DFT results

r2SCAN with HSE06 band edges predicts that a vacant sulfur site ($\mathrm{Va_{S}}$) in sulvanite copper niobium sulfide in P$\bar{4}$3m, cubic (remark: further charges may be stable) has an E(+1/0) - E$_{VBM}$ of 1.27 eV, an E$_{CBM}$ - E(+1/0) of 1.36 eV, an E(0/-1) - E$_{VBM}$ of 2.33 eV and an E$_{CBM}$ - E(0/-1) of 0.29 eV. HSE06 hybrid DFT predicts that a silicon-on-lithium antisite defect ($\mathrm{Si_{Li}}$) in LiSi$_2$N$_3$ in Cmc2$_1$, orthorhombic (remark: further charges may be stable) has an E(-1/-2) - E$_{VBM}$ of 4.53 eV, an E$_{CBM}$ - E(-1/-2) of 1.97 eV, an E(-2/-3) - E$_{VBM}$ of 5.50 eV and an E$_{CBM}$ - E(-2/-3) of 1.00 eV. r2SCAN+rVV10 with HSE06 band edges predicts that an antimony-on-gallium antisite defect ($\mathrm{Sb_{Ga}}$) in zinc blende gallium antimonide in F$\bar{4}$3m, cubic has an E(+2/+1) - E$_{VBM}$ of 0.25 eV, an E$_{CBM}$ - E(+2/+1) of 0.62 eV, an E(+1/0) - E$_{VBM}$ of 0.71 eV and an E$_{CBM}$ - E(+1/0) of 0.17 eV. r2SCAN with HSE06 band edges gives interstitial Rb in RbTiO(PO4) in Pna21 (remark: further charges may be stable) an E(+1/0) - E$_{VBM}$ of 3.74 eV and an E$_{CBM}$ - E(+1/0) of 1.04 eV.